Computed values

At the r²SCAN level, Sr5Ga6O14 (P21/c) shows an E_hull of 4 meV/atom, a cohesive energy of 5.19 eV/atom and a D_calc of 4.93 g cm⁻³.